First-principles data

| Crystal | Space group | Theory | Result |
|---|---|---|---|
| Sc5Se6 | C2/m | r2SCAN | cell volume (Z = 2) 481.4 Å³ |
| MnGaTaO₅ | #15 | PBE+U | conventional cell volume 404.5 Å³; number of atoms in the cell 32; volume per atom 12.64 Å³ |